First-principles data

Within HSE06 hybrid DFT, antimony on the tellurium site in Be2CuGaTe4 [I-42m, No. 121] (sublattice concentration 1/16) (remark: doubtful: it includes the strain energy of another functional's geometry) is found to have a substitution energy of 1.51 eV.